First-principles data

compound	symmetry	functional	orbital moments (spins along c, Ti) [μB]	orbital moments (spins along a, Ti) [μB]
TiMnB3	Cmcm	r²SCAN + SOC	-0.003	-0.004